Computed values

r2SCAN+rVV10 gives the ZrS₃/Cu₂WS₄ vdW heterojunction a binding energy of 13.2 meV/Å², a spacing of 3.30 Å and an interface dipole of -0.0344 eV.

r2SCAN+rVV10 predicts that AuLaS₂ in C2/m has a shear modulus of 11.4 GPa, a Young's modulus of 31.4 GPa, a Poisson ratio of 0.38, a density of 6.05 g/cm³, a hydrostatic bulk modulus of 29.9 GPa and a universal anisotropy index of 24.

HSE gives Co₂CaAsP in I4mm a computed band gap of 0.00 eV.

GGA-PBEsol gives MnYC₂ in Cmcm (90-degree spiral spin configuration) a magnetic moment of 0.00 μB per atom.

r²SCAN predicts that MgCo4B4 in P42/nmc has a field gradient Vzz (Mg) of -1.59 ×10²¹ V/m², a field gradient's asymmetry (Mg) of 0.00, a quadrupole coupling size (Mg) of 7.66 MHz, a highest NQR line (Mg) of 2.30 MHz, a field gradient Vzz (Co) of -1.35 ×10²¹ V/m² and a field gradient's asymmetry (Co) of 0.42.

HSE predicts that Ti₂Nb₂GeSi in P4mm has a formation energy of -0.64 eV per atom.

r²SCAN predicts that a neutral V_O center (site 2 of 3) in CoMn₂Ba₃O₉ in R3m (30-site supercell) has a net spin moment of the cell of 1.999 μB and a largest spin moment on one atom of 2.558 μB.

r2SCAN+rVV10 predicts that SnY₃Mg₂ in P-3m1 (keeping the Mg₂Y₃Al lattice) has a density of states within about 0.2 eV of the Fermi level of 0.584 states/eV per atom.

r²SCAN predicts that BaLaMgNbO6 in F-43m has an electrons per atom (filled shells, Ba 5p) of 5.9, a band centre from the valence band top (filled shells, Ba 5p) of -10.02 eV, an electrons per atom (filled shells, La 5d) of 1.1, a band centre from the valence band top (filled shells, La 5d) of -2.45 eV, an electrons per atom (filled shells, La 4f) of 0.2 and a band centre from the valence band top (filled shells, La 4f) of -1.49 eV.

r²SCAN gives Ir₄RuCo in Cmc2₁ a mean Bader charge (Co) of 0.49 e, a mean Bader charge (Ru) of 0.24 e and a mean Bader charge (Ir) of -0.18 e.

LAK gives BAl₄PSb₂As₂ in Pm (remark: doubtful: it includes the strain energy of another functional's geometry) an energy of mixing from BAl4PSb4 and BAl4PAs4 in the R3m structure of 30.21 meV/atom.

r2SCAN with spin–orbit coupling gives AgYSrSe₃ in Cmcm a undoped conductivity over relaxation time (900 K) of 0.00017 ×10¹⁸ per Ω m s.

HSE predicts that cotunnite-type manganous fluoride has a sizes of the largest moments within atomic spheres (Mn) of 4.33 μB. In experiments on MnF2 (rutile, P42/mnm), the ordered moment is 5 μB (for Mn).

r2SCAN+rVV10 shifted to the HSE06 gap gives Cs4PtP2 in R-3m a refractive index at 589 nm (across c) of 2.32 and a refractive index at 589 nm (along c) of 4.24.

r²SCAN gives Sn₂La₅O₁₂ in C2/m a computed whole band gap of the insulating spin of 4.26 eV.

r2SCAN+rVV10 predicts that amorphous In<sub>14.5</sub>Sn<sub>14.1</sub>Zn<sub>10.6</sub>O<sub>60.7</sub> (remark: a learned potential made the glass; this method failed its lab check; its conductivities tend to be low) has a Allen-Feldman thermal conductivity (100 K) of 0.454 W/(m K), a Allen-Feldman thermal conductivity (150 K) of 0.599 W/(m K), a Allen-Feldman thermal conductivity (200 K) of 0.698 W/(m K), a Allen-Feldman thermal conductivity (250 K) of 0.767 W/(m K), a Allen-Feldman thermal conductivity (400 K) of 0.872 W/(m K) and a Allen-Feldman thermal conductivity (500 K) of 0.903 W/(m K).

r2SCAN+U+rVV10 gives CrInTl₂Cl₆ in R-3 an energy above hull of 49 meV/atom, a density of 4.80 g/cm³ and a formation energy with spin-orbit coupling of -1.183 eV/atom.

GAM predicts that Pb₂V₃HfC₂ in P3m1 has a density of states within about 0.2 eV of the Fermi level of 0.646 states/eV per atom.

r²SCAN predicts that GaCu₆Pd in P-6m2 has a mean Bader charge (Pd) of -0.43 e, a mean Bader charge (Cu) of 0.03 e and a mean Bader charge (Ga) of 0.25 e.

HSE gives AlHg₂AgS₄ in I-42m a computed band gap of 1.57 eV.

r²SCAN predicts that vacancy-mediated Si diffusion on the Al sublattice in AlN (aluminium nitride) in P6₃mc (wurtzite, q=-2) has a migration barrier (within the (0 0 1) plane) of 3.32 eV, a top of the highest hop in which the guest moves of 3.32 eV and a upper bound on the migration barrier (in all three dimensions) of 3.76 eV.

HSE gives Li5AlO4 in Pmmn an electronic permittivity of 2.60, a refractive index of 1.61, a birefringence of 0.027, a reflectance below the gap of 0.055 and an electronic polarisability of 7.63 Å³ per formula unit.

PET-OMAD-S (machine-learned potential) gives AgTi₂ZrN in P4/mmm a lowest optical phonon at the zone centre (negative if imaginary) of 122.3 cm⁻¹.

PET-MAD (a learned potential that was trained on r2SCAN), at its own relaxed structure and not DFT's gives MgO (magnesium monoxide) in Fm-3m a formation energy of -2.98 eV per atom. Measurements on it find a formation enthalpy of -601.7 kJ/mol (NaCl type, 298 K).

r2SCAN+rVV10 with HSE06 band edges predicts that a ZnS(111)A [F-43m]/Si₃N₄(0001) [P6₃/m] junction has a valence offset (film less substrate) of -1.06 eV and a conduction offset (film less substrate) of -3.45 eV.

r²SCAN gives Al10Ge2O19 in P1 a density of 3.37 g/cm³, an energy above competing phases of 76 meV/atom and a cohesive energy of 6.10 eV/atom.

r²SCAN predicts that bcc elemental thallium has a states at the Fermi level of 0.44 per eV per atom.

OFR2 predicts that C₆H₈N₃O₅Re in P-1 has a computed band gap of 3.30 eV.

r2SCAN shifted to the HSE06 gap gives DySO₄F in Pnma a refractive index at long wavelengths of 1.63, an electronic permittivity of 2.65, a refractive index at 589 nm of 1.64, a birefringence at long wavelengths of 0.030, a birefringence at 589 nm of 0.031 and a Abbe number of 78.

r2SCAN with HSE06 band edges gives a Fe_Sn center in SnHgCu₂Se₃S in Cm (under the most favorable growth conditions for the defect) (remark: further charges may be stable) a formation energy with Fermi level at valence band top (charge 0) of 1.12 eV, a formation energy with Fermi level at valence band top (charge -1) of 1.18 eV and a formation energy with Fermi level at valence band top (charge -2) of 2.30 eV.

r²SCAN gives In₂CuAg₃ in Pm (+2.25% [001]/[010] shear strain) a lowest optical phonon at the zone centre (negative if imaginary) of 56.06 cm⁻¹.

HSE gives a Pt_Si-Te_Si pair in diamond cubic elemental silicon a transition level above valence band (+2/+1) of 0.26 eV, a transition level below conduction band (+2/+1) of 0.88 eV, a transition level above valence band (+1/0) of 0.64 eV and a transition level below conduction band (+1/0) of 0.51 eV.